Computed values

Fe₂Pt₄Cu₃ (C2/m) / DFT-r2SCAN / ω_p: 5.07 eV / √⟨v_F²⟩: 5.87 ×10⁵ m/s / λ × ρ_0: 13.2 ×10⁻¹⁶ Ω m² / minimum plasma frequency: 4.66 eV / highest plasma frequency ω_p in any direction: 5.57 eV / ρλ along the most favorable axis: 11.0 ×10⁻¹⁶ Ω m²
Mg₁₅Hf (P6̄m2) / DFT-r2SCAN / ω_p: 3.72 eV / √⟨v_F²⟩: 5.13 ×10⁵ m/s / λ × ρ_0: 20.9 ×10⁻¹⁶ Ω m² / minimum plasma frequency: 2.87 eV / highest plasma frequency ω_p in any direction: 4.08 eV / ρλ along the most favorable axis: 17.7 ×10⁻¹⁶ Ω m²
Pd₄Au₅In (P1̄) / DFT-r2SCAN / ω_p: 5.75 eV / √⟨v_F²⟩: 8.82 ×10⁵ m/s / λ × ρ_0: 13.6 ×10⁻¹⁶ Ω m² / minimum plasma frequency: 5.34 eV / highest plasma frequency ω_p in any direction: 6.41 eV / ρλ along the most favorable axis: 11.4 ×10⁻¹⁶ Ω m²
MgCu₃Au₄ (Pmma) / DFT-r2SCAN / ω_p: 6.94 eV / √⟨v_F²⟩: 10.2 ×10⁵ m/s / λ × ρ_0: 10.9 ×10⁻¹⁶ Ω m² / minimum plasma frequency: 6.80 eV / highest plasma frequency ω_p in any direction: 7.11 eV / ρλ along the most favorable axis: 10.2 ×10⁻¹⁶ Ω m²
AgTaS₂ (P6₃/mmc) / DFT-r2SCAN / ω_p: 1.59 eV / √⟨v_F²⟩: 3.67 ×10⁵ m/s / λ × ρ_0: 73.6 ×10⁻¹⁶ Ω m² / minimum plasma frequency: 1.44 eV / highest plasma frequency ω_p in any direction: 1.66 eV / ρλ along the most favorable axis: 63.6 ×10⁻¹⁶ Ω m²
Ti₂PdIn (P4/mmm) / DFT-r2SCAN / ω_p: 4.21 eV / √⟨v_F²⟩: 4.23 ×10⁵ m/s / λ × ρ_0: 12.6 ×10⁻¹⁶ Ω m² / minimum plasma frequency: 3.63 eV / highest plasma frequency ω_p in any direction: 4.47 eV / ρλ along the most favorable axis: 10.9 ×10⁻¹⁶ Ω m²
Y₈Co₅ (P2₁/c) / DFT-r2SCAN / ω_p: 0.90 eV / √⟨v_F²⟩: 1.02 ×10⁵ m/s / λ × ρ_0: 67.5 ×10⁻¹⁶ Ω m² / minimum plasma frequency: 0.63 eV / highest plasma frequency ω_p in any direction: 1.09 eV / ρλ along the most favorable axis: 47.7 ×10⁻¹⁶ Ω m²
YCu2Al2 (I4/mmm) / DFT-r2SCAN / ω_p: 6.17 eV / √⟨v_F²⟩: 7.40 ×10⁵ m/s / λ × ρ_0: 9.93 ×10⁻¹⁶ Ω m² / minimum plasma frequency: 5.52 eV / highest plasma frequency ω_p in any direction: 6.46 eV / ρλ along the most favorable axis: 8.98 ×10⁻¹⁶ Ω m²
Tb₈CrTe₁₃Cl (Cmc2₁) / r2SCAN+rVV10 / ω_p: 0.35 eV / √⟨v_F²⟩: 2.01 ×10⁵ m/s / λ × ρ_0: 960 ×10⁻¹⁶ Ω m² / minimum plasma frequency: 0.31 eV / highest plasma frequency ω_p in any direction: 0.42 eV / ρλ along the most favorable axis: 802 ×10⁻¹⁶ Ω m²
YZr₅ (Cm) / DFT-r2SCAN / ω_p: 3.02 eV / √⟨v_F²⟩: 3.59 ×10⁵ m/s / λ × ρ_0: 21.0 ×10⁻¹⁶ Ω m² / minimum plasma frequency: 2.74 eV / highest plasma frequency ω_p in any direction: 3.42 eV / ρλ along the most favorable axis: 16.9 ×10⁻¹⁶ Ω m²
MgMn₃Rh₄ (Pmmm) / DFT-r2SCAN / ω_p: 4.15 eV / √⟨v_F²⟩: 3.50 ×10⁵ m/s / λ × ρ_0: 12.5 ×10⁻¹⁶ Ω m² / minimum plasma frequency: 1.49 eV / highest plasma frequency ω_p in any direction: 5.71 eV / ρλ along the most favorable axis: 7.21 ×10⁻¹⁶ Ω m²
Y₄NiTe₃ (Cmmm) / r2SCAN+rVV10 / ω_p: 1.58 eV / √⟨v_F²⟩: 2.43 ×10⁵ m/s / λ × ρ_0: 52.0 ×10⁻¹⁶ Ω m² / minimum plasma frequency: 1.41 eV / highest plasma frequency ω_p in any direction: 1.72 eV / ρλ along the most favorable axis: 48.8 ×10⁻¹⁶ Ω m²
Sc₅NbC₄ (C2/m) / DFT-r2SCAN / ω_p: 1.95 eV / √⟨v_F²⟩: 2.59 ×10⁵ m/s / λ × ρ_0: 37.9 ×10⁻¹⁶ Ω m² / minimum plasma frequency: 1.49 eV / highest plasma frequency ω_p in any direction: 2.30 eV / ρλ along the most favorable axis: 28.1 ×10⁻¹⁶ Ω m²
Sc₂Co₂Si (Immm) / DFT-r2SCAN / ω_p: 3.43 eV / √⟨v_F²⟩: 3.86 ×10⁵ m/s / λ × ρ_0: 19.3 ×10⁻¹⁶ Ω m² / minimum plasma frequency: 1.96 eV / highest plasma frequency ω_p in any direction: 5.10 eV / ρλ along the most favorable axis: 9.82 ×10⁻¹⁶ Ω m²
IrCu₇Zn₃ (Cm) / DFT-r2SCAN / ω_p: 4.39 eV / √⟨v_F²⟩: 5.31 ×10⁵ m/s / λ × ρ_0: 14.4 ×10⁻¹⁶ Ω m² / minimum plasma frequency: 3.54 eV / highest plasma frequency ω_p in any direction: 5.22 eV / ρλ along the most favorable axis: 10.5 ×10⁻¹⁶ Ω m²
NbMoB3 (Cmcm) / DFT-r2SCAN / ω_p: 5.38 eV / √⟨v_F²⟩: 5.72 ×10⁵ m/s / λ × ρ_0: 10.5 ×10⁻¹⁶ Ω m² / minimum plasma frequency: 3.62 eV / highest plasma frequency ω_p in any direction: 6.28 eV / ρλ along the most favorable axis: 7.85 ×10⁻¹⁶ Ω m²
La₂IrZn₅ (Cmcm) / DFT-r2SCAN / ω_p: 3.09 eV / √⟨v_F²⟩: 3.45 ×10⁵ m/s / λ × ρ_0: 19.7 ×10⁻¹⁶ Ω m² / minimum plasma frequency: 2.38 eV / highest plasma frequency ω_p in any direction: 3.58 eV / ρλ along the most favorable axis: 15.8 ×10⁻¹⁶ Ω m²
Y2PdGe (Amm2) / DFT-r2SCAN / ω_p: 2.86 eV / √⟨v_F²⟩: 4.27 ×10⁵ m/s / λ × ρ_0: 27.2 ×10⁻¹⁶ Ω m² / minimum plasma frequency: 1.49 eV / highest plasma frequency ω_p in any direction: 3.92 eV / ρλ along the most favorable axis: 15.4 ×10⁻¹⁶ Ω m²
BaCuVS3 (Cmcm) / DFT-r2SCAN / ω_p: 0.47 eV / √⟨v_F²⟩: 1.58 ×10⁵ m/s / λ × ρ_0: 371 ×10⁻¹⁶ Ω m² / minimum plasma frequency: 0.27 eV / highest plasma frequency ω_p in any direction: 0.63 eV / ρλ along the most favorable axis: 228 ×10⁻¹⁶ Ω m²
VWCr₃ (Cmcm) / DFT-r2SCAN / ω_p: 4.03 eV / √⟨v_F²⟩: 4.64 ×10⁵ m/s / λ × ρ_0: 14.9 ×10⁻¹⁶ Ω m² / minimum plasma frequency: 2.72 eV / highest plasma frequency ω_p in any direction: 4.55 eV / ρλ along the most favorable axis: 11.9 ×10⁻¹⁶ Ω m²
NbV₂Mn₃ (P4/mmm) / DFT-r2SCAN / ω_p: 2.57 eV / √⟨v_F²⟩: 2.76 ×10⁵ m/s / λ × ρ_0: 23.1 ×10⁻¹⁶ Ω m² / minimum plasma frequency: 0.97 eV / highest plasma frequency ω_p in any direction: 3.07 eV / ρλ along the most favorable axis: 16.6 ×10⁻¹⁶ Ω m²
Ag₃Ga₂ (Pnma) / DFT-r2SCAN / ω_p: 5.56 eV / √⟨v_F²⟩: 8.37 ×10⁵ m/s / λ × ρ_0: 14.3 ×10⁻¹⁶ Ω m² / minimum plasma frequency: 4.72 eV / highest plasma frequency ω_p in any direction: 6.43 eV / ρλ along the most favorable axis: 10.2 ×10⁻¹⁶ Ω m²
Sc₅Rh₆In (Cmmm) / DFT-r2SCAN / ω_p: 3.08 eV / √⟨v_F²⟩: 4.87 ×10⁵ m/s / λ × ρ_0: 27.8 ×10⁻¹⁶ Ω m² / minimum plasma frequency: 2.95 eV / highest plasma frequency ω_p in any direction: 3.24 eV / ρλ along the most favorable axis: 25.8 ×10⁻¹⁶ Ω m²
ZnMnAlS₄ (Imma) / DFT-r2SCAN / ω_p: 1.77 eV / √⟨v_F²⟩: 3.07 ×10⁵ m/s / λ × ρ_0: 51.3 ×10⁻¹⁶ Ω m² / minimum plasma frequency: 1.55 eV / highest plasma frequency ω_p in any direction: 1.88 eV / ρλ along the most favorable axis: 45.2 ×10⁻¹⁶ Ω m²